Simulation summary

Q: What does r2SCAN meta-GGA give for Cu3PSe4 in Pmn21?
A: The magnetic moment is 0.00 μB per formula unit.

Q: What does r2SCAN+rVV10 give for BiSc2 in P4/nmm (remark: the magnetic order is undecided)?
A: The total magnetic moment is 0.46 μB per formula unit.